DFT results

compound  symmetry  system  theory  remark  static dielectric constant  experiment
Cs2PbBr4  C2/m  (010) biaxial strain, ε = -2%  r2SCAN  -  14  -
orthorhombic Ba2SiO4  -  -  r²SCAN0  -  15  -
CaMg2Al2N4  Cm  -  r2SCAN  -  15  -
Cu2MgSiTe4  I-42m  -  r²SCAN and r²SCAN+rVV10  -  11  -
PbO  Pnma  -  r²SCAN and r²SCAN+rVV10  -  35  PbO (tetragonal, P4/nmm): static permittivity 25.9 (298 K)
BeSiSb2  I-42d  -  PBEsol  doubtful  14  -
Na4SnO3  Cc  -  HSEsol  -  8  -
BaGa4O7  P63/m  -  r2SCAN  -  11  -
K2Cu(CO3)2  Fdd2  -  r²SCAN and HSE06  -  5  -
lithiophilite (LiMnPO4)  -  -  revPBE+D3  D3 may have made this false  10  -
BiO2  C2/c  +1% uniaxial strain along [001]  PBEsol  -  30  -
ilmenite LiNbO3  -  (0001) biaxial strain, ε = +0.5%  PBEsol  -  23  unstrained LiNbO3 (R3c): static permittivity 28 (single crystal, along polar axis)
NbRhGe  F-43m  uniaxially strained by +1.5% along [110]  PBEsol  doubtful  31  -
LaMg3Sb3  R-3  -  r²SCAN and r²SCAN+rVV10  -  18  -
Np(PO4)F  P21/c  -  r²SCAN and HSE06  -  11  -
KLi2BiS4  I-42m  -  PBEsol  doubtful  10  -
RbFeSe2  C2/c  -  r²SCAN+rVV10 and HSE06  -  8  -
EuCuSeF  P4/nmm  -  r²SCAN and HSE06  -  13  -
rock salt KBr  Fm-3m  -  r2SCAN  -  5  static permittivity 4.7 (temperature doubtful, printed as about 20 K)
SrCaB5O9Cl·H2O  P1  -  r2SCAN  -  11  -
tetragonal TbPO4  -  -  r²SCAN0  -  8  static permittivity 8.5 (ceramic, microwave frequency)
SrCrSeO6  C2  -  r²SCAN and HSE06  -  12  -
antifluorite Mg2C  -  -  r2SCAN  -  15  -
K3LuBrCl5  P1  -  r2SCAN  -  6  -
Ruddlesden–Popper Sr3Ti2O7  I4/mmm  -  r2SCAN  -  132  static permittivity 58 (ceramic, microwave frequency)
HfTi2Ni4Sb4  I-42m  -  r2SCAN  -  24  -
HfNb(PO4)3  R3c  -  r2SCAN  -  10  -
Lu2Ge2O7  C2/m  -  r²SCAN+D3(BJ)  -  14  -
ZnIn2O4  Pnma  -  r2SCAN  -  13  -
Ba3SrNb2O9  P63/m  -  r2SCAN  -  20  -
imiterite (Ag2HgS2)  P21/c  -  r2SCAN  -  16  -
SrHfNb2O8  C2/m  -  PBEsol  -  11  -